Calculated properties

CdHgSSe [Pmm2] by PBEsol+D3(BJ) → cell volume V 104.0 Å³, number of formula units Z 1, volume per atom 25.99 Å³
VMoSi4 [C2/m] by HSE12 → unit cell volume 153.2 Å³, number of formula units Z 2
Zn8Se7Te [R3m] by PBEsol → volume of the conventional unit cell (hexagonal axes) 1108 Å³, number of atoms in the cell 48
double perovskite Ba2CoMoO6 by r2SCAN → unit cell volume 523.1 Å³, number of formula units Z 4
LuCrO4 [I41/amd] by r2SCAN+U → unit cell volume (24 atoms) 302.6 Å³, volume per atom 12.61 Å³
Rh3Pt [I4/mmm] by r2SCAN → cell volume V (Z = 2) 112.8 Å³
Na2SnBi [P4/mmm] by r2SCAN+rVV10 → volume of the unit cell (Z = 1) 106.3 Å³, volume per atom 26.58 Å³
Zr3NbMg2C2 [P-6m2] by r2SCAN+SOC → unit cell volume (Z = 2) 292.3 Å³